First-principles data

At the DFT (r2SCAN) level, HfCrMn (space group Pm) shows a volume of the unit cell of 191.0 Å³, a number of atoms in the cell of 12 and a volume per atom of 15.92 Å³. At the DFT (PBEsol) level, WGeO₄ (space group I4₁md, #109) shows a volume of the unit cell of 259.0 Å³ and a number of atoms in the cell of 24. At the DFT (r2SCAN) level, C15 LaRu₂ shows a volume of the unit cell of 454.6 Å³ and a number of formula units Z of 8. According to N12, SrCa₅O₆ (space group C2/m, #12) has a volume of the unit cell (Z = 2) of 336.4 Å³. According to r2SCAN+D3(BJ)-ATM, MgY2HfO6 (space group R-3) has a volume of the unit cell (hexagonal axes) of 371.7 Å³, a number of atoms in the cell of 30 and a volume per atom of 12.39 Å³. At the SevenNet-0 (machine-learned potential) level, Al₄BAs₅ (space group R3m, #160) shows a volume of the unit cell (hexagonal axes, 30 atoms) of 644.9 Å³. According to DFT (r2SCAN), Cu15VMo8O32 (space group P1) has a volume of the unit cell (Z = 1) of 781.8 Å³. According to DFT (r2SCAN), Cd₄ZnS₄Te (space group Imm2, #44) has a volume of the unit cell of 516.9 Å³, a number of formula units Z of 2 and a volume per atom of 25.85 Å³. According to DFT (r2SCAN), Pb₇O₄(BO₃)Br₃ (space group C2/c, #15) has a volume of the unit cell (144 atoms) of 3142 Å³. According to DFT (r2SCAN), Sc2TcAg (space group P4/mmm) has a volume of the unit cell (Z = 1) of 73.44 Å³. At the DFT (r2SCAN) level, LiNbO₃ (space group Pm3̄m, #221) shows a volume of the unit cell (5 atoms) of 60.76 Å³. According to DFT (PBEsol), Sc₂Te₃ (space group P2₁/m, #11) has a volume of the unit cell (Z = 2) of 287.6 Å³. According to r2SCAN+rVV10, Cs2NdTmSe4 (space group P2/m) has a volume of the unit cell (Z = 1) of 260.5 Å³ and a volume per atom of 32.56 Å³. According to HSE06+D3, In₂Te (space group P3̄m1, #164) has a volume of the unit cell of 85.95 Å³, a number of formula units Z of 1 and a volume per atom of 28.65 Å³. At the DFT (PBEsol) level, La₂Pd₄GaAl₃ (space group P4̄m2, #115) shows a volume of the unit cell of 192.0 Å³ and a number of atoms in the cell of 10. At the hybrid DFT (HSE06) level, Hf4CoP (space group I422) shows a volume of the unit cell of 212.5 Å³, a number of formula units Z of 2 and a volume per atom of 17.71 Å³. At the r2SCAN+U level, KVO₃ (space group Pbcm, #57) shows a volume of the unit cell (Z = 4) of 313.2 Å³ and a volume per atom of 15.66 Å³. According to DFT (PBE), AuNiSn₂ (space group P3̄m1, #164) has a volume of the unit cell of 80.72 Å³, a number of atoms in the cell of 4 and a volume per atom of 20.18 Å³. At the DFT (r2SCAN) level, Rb₃Li₂I₅ (space group Immm, #71) shows a volume of the unit cell of 776.8 Å³ and a number of formula units Z of 2. According to SOGGA11, V₂Co (space group I4/mcm, #140) has a volume of the unit cell of 160.1 Å³ and a number of formula units Z of 4. At the rev-vdW-DF2 level, GeTe (space group P6₃/mmc, #194) shows a volume of the unit cell of 109.3 Å³ and a number of formula units Z of 2. According to r2SCAN+rVV10, Ra₂USe₄ (space group Pbam, #55) has a volume of the unit cell of 486.9 Å³ and a number of formula units Z of 2. At the DFT (r2SCAN) level, Ba₂ThGeO₆ (space group Fm3̄m, #225) shows a volume of the unit cell (Z = 4) of 595.6 Å³. According to r2SCAN+rVV10, SnGe₄Si₃ (space group P6₃mc, #186) has a volume of the unit cell (16 atoms) of 363.8 Å³.